Computed values

Ag1 Li1 Np2 O2 Te2 (P-4m2) by DFT (r2SCAN) -> cohesive energy 4.99 eV/atom, density 8.67 g/cm³, formation energy with spin-orbit coupling -2.011 eV/atom
Au1 La4 Rh1 (P4/mcc) by DFT (r2SCAN) -> cohesive energy 4.64 eV/atom, density 7.99 g/cm³
B5P2AsSb2 (C2) by AFQMC -> cohesive energy 4.634 eV/atom
ordered Rb₀.₅K₁.₅NpTe₃ (C2/m) by r2SCAN+rVV10 -> cohesive energy 3.60 eV/atom, density 5.21 g/cm³, formation energy with spin-orbit coupling -1.217 eV/atom
ordered Cs₁.₅Na₀.₅NpTe₃ (C2/m) by r2SCAN+rVV10 -> cohesive energy 3.62 eV/atom, density 5.73 g/cm³, formation energy with spin-orbit coupling -1.253 eV/atom
Ce(SO₄)₂·4H₂O (Fddd) by r2SCAN+rVV10 -> cohesive energy 4.34 eV/atom, density 3.00 g/cm³ [experiment: Ce(SO4)2(H2O)4 (phase not stated): density = 2.892 g/cm³ (298 K, orange form)]
Br3 Cl1 I3 Nb3 Se1 (P3m1) by r2SCAN+rVV10 -> cohesive energy 4.03 eV/atom, density 5.48 g/cm³, formation energy with spin-orbit coupling -1.010 eV/atom
Y3BiRu4O14 (R-3m) by DFT (r2SCAN) -> cohesive energy 5.77 eV/atom, density 6.91 g/cm³, formation energy with spin-orbit coupling -2.126 eV/atom
NaCl-type potassium bromide by AFQMC -> cohesive energy 3.145 eV/atom [experiment: cohesive energy = 3.08 eV per atom (NaCl type)]
K3NaNp3Se8 (R-3m) by r2SCAN+rVV10 -> cohesive energy 4.25 eV/atom, density 5.38 g/cm³, formation energy with spin-orbit coupling -1.559 eV/atom
As1 Cl1 S1 (P-1) by AFQMC -> cohesive energy 2.891 eV/atom
La12 Mg1 Si5 (Immm) by DFT (r2SCAN) -> cohesive energy 4.49 eV/atom, density 5.42 g/cm³
Au1 F5 Pd1 (P-1) by DFT (r2SCAN) -> cohesive energy 2.98 eV/atom, density 6.26 g/cm³, formation energy with spin-orbit coupling -1.298 eV/atom
Ba2 Li1 Te5 U1 (Cmc2₁) by r2SCAN+rVV10 -> cohesive energy 4.16 eV/atom, density 6.05 g/cm³, formation energy with spin-orbit coupling -1.434 eV/atom
Cl8 Np1 Pb1 Tl2 (P2/m) by r2SCAN+rVV10 -> cohesive energy 3.56 eV/atom, density 5.01 g/cm³